DFT results

InGaAlVAs₄ (Pm, no. 6) | MACE-MPA-0 (machine-learned potential) | volume of the unit cell 198.4 Å³ | number of formula units Z 1